According to r2SCAN meta-GGA, Sr11Mg24Sb24 (space group R-3) has a conventional cell volume (hexagonal axes, Z = 3) of 5455 Å³. According to r2SCAN+rVV10, KNaPtS2 (space group Cmc21) has a conventional cell volume of 437.0 Å³ and a number of formula units Z of 4. At the r2SCAN meta-GGA level, IrIn3 (space group Pnma) shows a unit cell volume of 334.4 Å³ and a number of atoms in the cell of 16. According to vdW-DF2, CeOF (space group P4/nmm) has a unit cell volume (6 atoms) of 87.14 Å³. According to r2SCAN meta-GGA, Ti3PdAu (space group I4mm) has a unit cell volume (10 atoms) of 166.5 Å³. According to r2SCAN meta-GGA, TiInC (space group P3m1) has a unit-cell volume of 93.48 Å³ and a number of atoms in the cell of 6. According to optB88-vdW, Sn2ZnSb2 (space group P3m1) has a unit-cell volume (Z = 1) of 149.9 Å³. According to AM05, La3Ga (space group I4/mmm) has a cell volume (8 atoms) of 224.9 Å³. According to WC, La3TiO6 (space group P-62m) has a unit cell volume (Z = 1) of 201.4 Å³. According to r2SCAN+SOC, Pd4Ag2AlZn (space group P4/mmm) has a unit cell volume of 120.0 Å³ and a number of atoms in the cell of 8. At the revPBE+D3 level, C15 ScAl2 (space group Fd-3m) shows a unit cell volume (24 atoms) of 413.0 Å³. At the rVV10 level, Ca2CdBr6 (space group C2/m) shows a unit cell volume (18 atoms) of 562.3 Å³ and a volume per atom of 31.24 Å³.